Computed values

At the r2SCAN+rVV10 level, the interface between Re(0001) and Pb-terminated tetragonal perovskite-type PbTiO3(100) shows an interfacial separation of 2.43 Å.

At the r2SCAN+rVV10 level, Ba3Nb2O7 (Cmmm) shows an interband ε_2 at 0.5 eV of 0.95, an interband ε_2 at 0.75 eV of 8.9, an interband ε_2 at 1 eV of 17, an interband ε_2 at 1.25 eV of 2.9, an interband ε_2 at 1.5 eV of 1.7 and an interband ε_2 at 2 eV of 0.69.

At the r²SCAN level, Ba8PdPt2In (P2/m) shows an absorption cross section per particle volume (C_abs/V) for a small sphere immersed in water, 400 to 700 nm of 39 μm²/μm³ and an absorption cross section per particle volume (C_abs/V) for a small sphere immersed in water, 700 to 1350 nm of 7.6 μm²/μm³.

According to r2SCAN + spin-orbit coupling, conduction-band electrons in Au2TeS (Cm) (remark: The undoped crystal's own electrons and holes change the coefficient by 10 μV/K or more up to 10²⁰ per cm³ at 300 K, up to 10²⁰ at 600 K and up to 10²⁰ at 900 K, and the second set's often at heavier doping and lower temperature too. Those values hang on the overlap, and on giving electrons and holes the same relaxation time. r2SCAN can close a real gap. HSE06 gives these bands no gap) has a Seebeck coefficient S at T = 300 K and doping concentration 1e+18 cm⁻³ of -6 uV/K, a Seebeck coefficient S at T = 300 K and doping concentration 1e+19 cm⁻³ of -7 uV/K, a Seebeck coefficient S at T = 300 K and doping concentration 1e+20 cm⁻³ of -18 uV/K and a Seebeck coefficient S at T = 300 K and doping concentration 1e+21 cm⁻³ of -21 uV/K.

According to r²SCAN, Sc3RhZn8 (R3m) has a volume of 15.5 Å^3/atom.

At the r²SCAN level, CuAu-ordered Ga2AsP (P-4m2) shows a largest linear electro-optic coefficient of 2.03 pm/V, a (n³r)_max of 67.2 pm/V and a maximum n³r/ε with ε along the applied field of 5.44 pm/V.

At the r2SCAN+U level, Cu3ZnBeO5 (Pmna) shows an E_form of -1.40 eV/atom.

At the r2SCAN+D3(BJ) level, Sn4S6TeSe (Pm) (on the lattice of W4S6TeSe) shows an electronic density of states near the Fermi level (within about 0.4 eV) of 0.326 states/eV per atom.

At the r²SCAN level, Ca4Ni3Ga (Pmm2) shows a L* value of 78, an a* of 0.00, a color parameter b* of 1 and a C* of 1.

At the r²SCAN level, EuFe4Sb12 (Im-3) shows a d(log moment)/d(log volume) of 2.09 and an incompressibility K of 73.4 GPa.

At the r²SCAN level, RuBiSb (P21/c) shows a C11 of 184 GPa, a C12 of 34.7 GPa, a C13 of 72.2 GPa, a C22 of 259 GPa, a C23 of 80.9 GPa and a C33 of 218 GPa.

According to r2SCAN+D3(BJ)-ATM, RhPt3 (Pm-3m) has an electronic density of states near the Fermi level (within about 0.2 eV) of 1.693 states/eV per atom, a mean Fermi velocity ⟨v_F⟩ of 3.616 10⁵ m/s, a Drude ħω_p (rms average over x, y and z) of 8.210 eV and a mean ρ_0 × λ over crystal directions of 3.703 10⁻¹⁶ Ω m².

At the r2SCAN+rVV10 with HSE06 band edges level, N on Se's site in Sc2TeSe2 (Immm) shows a (0/1-) CTL above the VBM of 0.01 eV and a (0/1-) CTL below the CBM of 1.33 eV.

At the HISS level, the point defect C_O in rhombohedral vanadium sesquioxide (1 in 24) shows a net spin magnetisation per cell of 30 μB and a maximum spin magnetic moment on a single atom of 1.667 μB.

According to r2SCAN+rVV10 with HSE06 band edges, the ScTaO4(110)/AlInAs2(100) [zincblende (110)] interface, lattice match 2 has a valence band offset ΔE_v (positive if lower in the substrate) of -3.72 eV and a conduction band offset ΔE_c (positive if lower in the substrate) of 0.670 eV.

According to r²SCAN, double perovskite barium indium niobate (at 600 K) has a lattice contribution to the thermal conductivity of 2.8 W/m-K, an isotopically pure lattice thermal conductivity of 2.8 W/m-K, a phonon thermal conductivity κ_ph in grains of size 100 nm of 2.5 W/m-K, a lattice thermal diffusivity α_L of 1.0 mm²/s, a volumetric specific heat at constant volume of 2.74 MJ/(m³ K) and a heat-capacity-weighted anharmonic linewidth-to-frequency ratio in percent of 6.1.

At the vdW-DF-C09 level, the (110) face of HfTi3C2N2 (P4mm) (10.9 Å film) (remark: doubtful: it includes the strain energy of another functional's geometry) shows an E_surf of 1.83 J/m².

At the r²SCAN level, YMnAl5 (P4/mmm) shows an Y 4d projected DOS at the Fermi level (states/eV per Y atom) of 0.46, a Mn 3d projected DOS at the Fermi level (states/eV per Mn atom) of 0.99 and an Al 3p projected DOS at the Fermi level (states/eV per Al atom) of 0.26.

According to PET-OMAD-S (machine-learned potential), AgAl5 (Pmmm) has a volume of 16.2 Å^3/atom.

At the r²SCAN level, the (010) face of YPdAl2 (Cmcm) (Y termination above 2 Al) shows an average surface stress (f_xx + f_yy)/2 (positive in tension) of 0.5 N/m.

At the r²SCAN level, LiAgV2O4F4 (P2/c) shows a DOS effective mass m_d* of the conduction band of 23 m_e, an effective conduction band density of states (300 K) of 2.8e+21 cm⁻³, an energy distance from the lowest conduction band to the next of 0.00 eV, a hole eff. mass of 22 m_e, a m_dh* of 21 m_e and an effective density of states at the valence band edge at 300 K of 2.5e+21 cm⁻³.

According to MACE-MPA-0 (machine-learned potential), Sc2CoPd (P4/mmm) has a volume of 16.5 Å^3/atom.

At the r²SCAN level, ScNiPt2 (P4/mmm) shows an E_form of -0.94 eV/atom.

According to r²SCAN, GeRuS (Pmn21) has a m_h* (∥ c) of 0.79 m_e, a m_h* along b of 1.8 m_e and an a-axis hole mass m_h,a of 2.6 m_e.